Computed values

formula & space group & system & functional & remark & result & experiment \\
\hline
H2 Hf1 Se1 & R-3m & two-dimensional crystal, 2 layers & r2SCAN+D3(BJ) & - & cleaving energy 0.42 J/m2 & - \\
Ge1 Pb1 Te2 & R-3m & - & r2SCAN+rVV10 & - & effective mass of holes in the a–b plane 0.099 m0; hole eff. mass (c direction) 0.19 m0 & - \\
(In$_{x}$Gd$_{1-x}$)$_{2}$O$_{3}$ (x = 0.875) & Ia-3 & random mixed crystal & r²SCAN & - & mixing energy 21.0 meV/atom; interaction parameter Ω 0.480 eV per shared site; net spin magnetic moment per atom 0.00 μB per atom; D$_{calc}$ 7.13 g cm⁻³; volume in excess of the Vegard's law prediction 0.2 % & - \\
La1 Pd3 Si1 & P4mm & - & r²SCAN & - & unscreened plasma frequency 4.18 eV; Fermi velocity v$_{F}$ (rms) 4.81 ×10⁵ m/s; ρ$_{0}$ × λ 15.4 ×10⁻¹⁶ Ω m²; min. plasma freq. 3.82 eV; maximum plasma frequency 4.83 eV; resistivity scaling figure of merit ρλ for the best axis 12.1 ×10⁻¹⁶ Ω m² & - \\
Au1 Ba1 Li1 S2 & P2/c & - & r2SCAN+rVV10 & - & shortest Au–S distance 2.30 Å; shortest Li–S distance 2.63 Å; shortest Ba–S distance 3.12 Å & - \\
stannous chlorofluoride & Pnma & - & HSE & - & theoretical bandgap energy 4.24 eV & - \\
Mg1 N4 Sc2 Si1 & I-42m & - & r²SCAN & - & wavenumber of the lowest-lying optical phonon at the Brillouin zone centre (negative if imaginary) 256.0 cm⁻¹; average electronic part of the relative permittivity 5.362; directionally averaged long-wavelength refractive index 2.316; linear birefringence (e-ray index minus o-ray index) 0.032 & - \\
As3 Ni12 Si1 & P4/mmm & - & r²SCAN & - & number of electrons in occupied 3d states per Ni atom 8.9; Ni 3d-band center vs. E$_{F}$ (occupied states) -2.21 eV; number of electrons in occupied 3p states per Si atom 3.0; Si 3p-band center vs. E$_{F}$ (occupied states) -5.26 eV; number of electrons in occupied 4s states per As atom 1.7; As 4s-band center vs. E$_{F}$ (occupied states) -12.84 eV & - \\
Cu1 S2 Sr1 & P4/mmm & - & MS-B86bl & - & electronic DOS in a window of about ±0.2 eV centered on the Fermi energy 0.275 states/eV per atom; ⟨v$_{F}$⟩ 6.808 10⁵ m/s & - \\
zircon-type hafnium orthosilicate & I4$_{1}$/amd & migration of the boron interstitial, q = +3 & r²SCAN & - & migration energy (E$_{m}$) parallel to [0 0 1] 0.54 eV; migration barrier ΔE$_{m}$ in all three dimensions (upper limit) 2.57 eV & - \\
NbMoCuAl5 & Pmm2 & - & GGA-PBEsol & without LO-TO splitting & highest-frequency Γ mode without LO–TO splitting 397 cm⁻¹ & - \\
zirconium(I) chloride & R-3m & - & r2SCAN+rVV10 & - & absolute value of the nuclear quadrupole coupling constant of chlorine 1.27 MHz; highest Cl NQR frequency 0.637 MHz & - \\
Na2 S4 Ti1 Y1 & P2/m & - & r²SCAN & - & volume per atom 20.7 Å³ per atom & - \\
Fm-3m Ni(110) on P63/mmc MoTe2(0001) & - & - & r2SCAN+rVV10 with HSE06 band edges & this method failed a lab check: a barrier's change between two metals on one substrate & n-type Schottky barrier height 0.46 eV; p-type Schottky barrier height 0.75 eV & Ni on MoTe2: Schottky barrier for electrons 0.1 eV (exfoliated channel, flat-band condition, thermionic emission), Schottky barrier for holes 0.47 eV (9 nm thick flake, FET transfer characteristics) \\
C$_{22}$H$_{16}$Cd$_{2}$N$_{6}$O$_{8}$ & P-1 & - & r2SCAN+rVV10 shifted to the HSE06 gap & - & index of refraction at 589 nm along a principal axis tilted 37° from b 1.67; index of refraction at 589 nm along a principal axis tilted 53° from b 1.83; n (λ = 589 nm, E at 32° to a) 2.10 & - \\
C9H8MgN2O6 & Cc & - & r2SCAN+rVV10 & - & number of electrons in occupied 2p states per N atom 3.7; occupied N 2p band center relative to the valence band maximum -5.17 eV; number of electrons in occupied 1s states per H atom 0.5; occupied H 1s band center relative to the valence band maximum -6.93 eV; number of electrons in occupied 2p states per C atom 2.5; occupied C 2p band center relative to the valence band maximum -5.13 eV & - \\
K1 P1 Rb1 S4 & P2$_{1}$/m & - & r2SCAN+rVV10 & - & volume per atom 30.5 Å³ per atom & - \\
Br1 Cs6 F5 & C2/m & - & r2SCAN+rVV10 shifted to the HSE06 gap & - & direct absorption onset at α = 1 μm⁻¹ 6.41 eV; theoretical absorption onset relative to the band gap 0.15 eV; direct absorption onset at α = 10 μm⁻¹ 7.23 eV; direct contribution to the absorption coefficient at 589 nm 0.00 per μm; theoretical maximum power conversion efficiency of a 0.5 μm thick solar cell from direct absorption 0.0 % & - \\
Au1 Pt2 Y5 & I4/mcm & - & r²SCAN & - & Fermi-level DOS including spin-orbit effects 0.86 per eV per atom & - \\
monolayer PtSe$_{2}$ supported on W(110) & - & - & r2SCAN+rVV10 & the sheet didn't stay whole & unrelaxed separation energy per unit area 2.10 J/m2; interlayer distance 2.33 Å; contact work function 4.98 eV; shift of the vacuum level caused by the 2D overlayer 0.0262 eV & - \\
Ba2Ca3Ag2 & C2/m & - & r²SCAN & - & EFG V$_{zz}$ (Ba) -5.07 ×10²¹ V/m²; Ba-site field-gradient asymmetry parameter 0.80; absolute value of the nuclear quadrupole coupling constant of barium 28.9 MHz; highest Ba NQR frequency 16.0 MHz; EFG V$_{zz}$ (Ag) -3.49 ×10²¹ V/m²; Ag-site field-gradient asymmetry parameter 0.59 & - \\
hexagonal cadmium(II) telluride & - & fluorine substitutional on tellurium, in the growth that favours it most & r2SCAN+rVV10 with HSE06 band edges & - & ΔE$_{f}$(q = +1) with the Fermi energy at the VBM 0.58 eV; ΔE$_{f}$(q = 0) with the Fermi energy at the VBM 2.07 eV; ΔE$_{f}$(q = -1) with the Fermi energy at the VBM 2.88 eV & - \\
Al2 Ge2 Sr1 & Pnma & - & r²SCAN & - & formation energy -0.45 eV/atom & - \\
Ag1 Au4 Zn3 & P4/mmm & - & r²SCAN & - & formation energy -0.18 eV/atom & - \\
Ag1 As2 Cu1 Mg2 & Pm & - & r²SCAN & - & electronic density of states at the Fermi level N(E$_{F}$) 0.029 per eV per atom & - \\
B2 Be1 Na2 O5 & C2/c & oxygen vacancy, site 8f at 0.16 0.33 0.66, in the growth that favours it most & r2SCAN with HSE06 band edges & further charges may be stable & formation energy with the Fermi level at midgap 1.93 eV & - \\
As1 Li1 Sr1 & P6$_{3}$/mmc & - & r²SCAN & - & clamped-ion permittivity ε$_{∞}$ computed with the r2SCAN functional 7.53 & - \\
S4 Sn1 Sr2 & Ama2 & tin antisite on the sulfur site, site 8c at 0.05 0.27 0.16 & HSE & - & trap level E$_{t}$ − E$_{v}$ (3+/2+) 0.58 eV; trap depth E$_{c}$ − E$_{t}$ (3+/2+) 3.02 eV; trap level E$_{t}$ − E$_{v}$ (2+/0) 2.23 eV; trap depth E$_{c}$ − E$_{t}$ (2+/0) 1.37 eV; acceptor ionization energy (0/1−) 2.53 eV; trap depth E$_{c}$ − E$_{t}$ (0/1−) 1.08 eV & - \\
Ba1 In2 Rh1 & Cmcm & - & r²SCAN & - & Ba root mean square displacement (1D RMSD) at 0 K 0.042 Å; Rh root mean square displacement (1D RMSD) at 0 K 0.042 Å; In root mean square displacement (1D RMSD) at 0 K 0.041 Å & - \\
Au1 Pd1 Sc1 Sn1 & F-43m & - & r²SCAN & - & interband ε$_{2}$ at 0.5 eV 25; interband ε$_{2}$ at 0.75 eV 18; interband ε$_{2}$ at 1 eV 30; interband ε$_{2}$ at 1.25 eV 42; interband ε$_{2}$ at 1.5 eV 42; interband ε$_{2}$ at 2 eV 12 & - \\
Ca1 Ga6 La2 & P6/mmm & - & r²SCAN & - & formation energy -0.74 eV/atom & - \\
Mo2Co3Ga & P63/mmc & - & r²SCAN & - & site-projected magnetic moment of Mo 0.31 μ_B; site-projected magnetic moment of Co 1.90 μ_B; site-projected magnetic moment of Ga -0.04 μ_B & - \\